Simulation summary

hafnium tin nitride (Hf5Sn3N) in P63/mcm
functional: GGA-PBEsol
formation energy: -0.8 eV per atom

α-lanthanum sulfide
functional: r2SCAN+rVV10
formation energy: -2.5 eV per atom
experiment: formation enthalpy -1184.1 kJ/mol (rhomb, 298 K)

AuBr4Sb in C2
functional: r²SCAN
formation energy: -0.5 eV per atom

lithium magnesium fluoride (Li2MgF4) in R3m
functional: r²SCAN
formation energy: -3.4 eV per atom

nickel silicide (NiSi4) in P3m1
functional: r²SCAN
formation energy: -0.1 eV per atom

palladium mercury antimonide (Pd5Hg4Sb) in P4/mmm
functional: GGA-PBEsol
formation energy: -0.3 eV per atom

C15 CaPt2
functional: revPBE
formation energy: -0.9 eV per atom

PRuSe in P21/c
functional: r2SCAN+rVV10
formation energy: -0.7 eV per atom

(CH4N2)(C2N2S4) in P1
functional: r2SCAN+D3
formation energy: 0.1 eV per atom

intermetallic SrTl7 in Fm-3m
functional: GGA-PBEsol
formation energy: -0.1 eV per atom

intermetallic La5AcIn2 in P4/mmm
functional: GGA-PBEsol
formation energy: -0.3 eV per atom

lithium antimonate (LiSbO3) in R3c
functional: r²SCAN
formation energy: -1.8 eV per atom